{"compound": "TiIrAu", "space_group": "No. 63", "method": "r2SCAN", "abs. cross section per particle volume (small sphere in water, 400–700 nm) [μm²/μm³]": 8.6, "abs. cross section per particle volume (small sphere in water, 700–1350 nm) [μm²/μm³]": 2.9}
{"compound": "Ba3Au2In7", "space_group": "No. 166", "method": "r2SCAN", "abs. cross section per particle volume (small sphere in water, 400–700 nm) [μm²/μm³]": 18, "abs. cross section per particle volume (small sphere in water, 700–1350 nm) [μm²/μm³]": 4.5}
{"compound": "CeFeGe3", "space_group": "No. 107", "method": "r2SCAN", "abs. cross section per particle volume (small sphere in water, 400–700 nm) [μm²/μm³]": 12, "abs. cross section per particle volume (small sphere in water, 700–1350 nm) [μm²/μm³]": 4.4}
{"compound": "SrPdAuGa2", "space_group": "No. 129", "method": "r2SCAN", "abs. cross section per particle volume (small sphere in water, 400–700 nm) [μm²/μm³]": 27, "abs. cross section per particle volume (small sphere in water, 700–1350 nm) [μm²/μm³]": 4.0}
{"compound": "Mg2Pd4Zn3", "space_group": "C2/m", "method": "r2SCAN", "abs. cross section per particle volume (small sphere in water, 400–700 nm) [μm²/μm³]": 31, "abs. cross section per particle volume (small sphere in water, 700–1350 nm) [μm²/μm³]": 3.4}
{"compound": "Hf3NiZn2Al3", "space_group": "No. 189", "method": "r2SCAN", "abs. cross section per particle volume (small sphere in water, 400–700 nm) [μm²/μm³]": 13, "abs. cross section per particle volume (small sphere in water, 700–1350 nm) [μm²/μm³]": 3.9}
{"compound": "LaAg2Zn4", "space_group": "No. 139", "method": "r2SCAN", "abs. cross section per particle volume (small sphere in water, 400–700 nm) [μm²/μm³]": 13, "abs. cross section per particle volume (small sphere in water, 700–1350 nm) [μm²/μm³]": 4.1}
{"compound": "NiAuZn", "space_group": "No. 11", "method": "r2SCAN", "abs. cross section per particle volume (small sphere in water, 400–700 nm) [μm²/μm³]": 17, "abs. cross section per particle volume (small sphere in water, 700–1350 nm) [μm²/μm³]": 5.1}
{"compound": "Nb2NiB2", "space_group": "No. 65", "method": "r2SCAN", "abs. cross section per particle volume (small sphere in water, 400–700 nm) [μm²/μm³]": 11, "abs. cross section per particle volume (small sphere in water, 700–1350 nm) [μm²/μm³]": 5.2}
{"compound": "Fe2PtCu", "space_group": "No. 65", "method": "r2SCAN", "abs. cross section per particle volume (small sphere in water, 400–700 nm) [μm²/μm³]": 16, "abs. cross section per particle volume (small sphere in water, 700–1350 nm) [μm²/μm³]": 5.0}
{"compound": "Ca2Cu5Ga5", "space_group": "No. 47", "method": "r2SCAN", "abs. cross section per particle volume (small sphere in water, 400–700 nm) [μm²/μm³]": 18, "abs. cross section per particle volume (small sphere in water, 700–1350 nm) [μm²/μm³]": 4.8}
{"compound": "LuNiBC", "space_group": "No. 129", "method": "r2SCAN", "abs. cross section per particle volume (small sphere in water, 400–700 nm) [μm²/μm³]": 16, "abs. cross section per particle volume (small sphere in water, 700–1350 nm) [μm²/μm³]": 5.7}